First-principles data

Calculations on PtSeS (P21/m) with r2SCAN+rVV10 yield a heat of formation of -0.43 eV atom⁻¹.